NiAs2O4 in #135, at a temperature of 300 K by r2SCAN+U -> a-axis κph within one 100 nm crystallite 3.4 W/mK, b-axis lattice thermal conductivity of a single 100 nm grain 3.4 W/mK, lattice contribution to the thermal conductivity along c within one grain of size 100 nm 6.1 W/mK
BaMg(SO4)2 in #148, at a temperature of 600 K by r²SCAN -> a-axis κph within one 100 nm crystallite 1.5 W/mK, b-axis lattice thermal conductivity of a single 100 nm grain 1.5 W/mK, lattice contribution to the thermal conductivity along c within one grain of size 100 nm 0.95 W/mK
CaLaBiFeO6 in #7, at a temperature of 300 K by r2SCAN+U -> a-axis κph within one 100 nm crystallite 1.6 W/mK, b-axis lattice thermal conductivity of a single 100 nm grain 1.5 W/mK, lattice contribution to the thermal conductivity along c within one grain of size 100 nm 1.6 W/mK
MnGa2AlS6 in #15, at a temperature of 300 K by r²SCAN -> a-axis κph within one 100 nm crystallite 2.1 W/mK, b-axis lattice thermal conductivity of a single 100 nm grain 2.3 W/mK, lattice contribution to the thermal conductivity along c within one grain of size 100 nm 2.7 W/mK
NiCoFeO4 in #74, at a temperature of 300 K by r2SCAN+U -> a-axis κph within one 100 nm crystallite 18 W/mK, b-axis lattice thermal conductivity of a single 100 nm grain 16 W/mK, lattice contribution to the thermal conductivity along c within one grain of size 100 nm 15 W/mK
Sr3SmRhO6 in #167, at a temperature of 300 K by r²SCAN -> a-axis κph within one 100 nm crystallite 2.8 W/mK, b-axis lattice thermal conductivity of a single 100 nm grain 2.8 W/mK, lattice contribution to the thermal conductivity along c within one grain of size 100 nm 4.8 W/mK
Zr2SeS3 in Pmn21, at 300 K by r2SCAN+rVV10 -> a-axis κph within one 100 nm crystallite 6.3 W/mK, b-axis lattice thermal conductivity of a single 100 nm grain 5.1 W/mK, lattice contribution to the thermal conductivity along c within one grain of size 100 nm 1.1 W/mK
Ba2ZnGe2OS6 in #113, at a temperature of 300 K by r²SCAN -> a-axis κph within one 100 nm crystallite 1.3 W/mK, b-axis lattice thermal conductivity of a single 100 nm grain 1.3 W/mK, lattice contribution to the thermal conductivity along c within one grain of size 100 nm 1.3 W/mK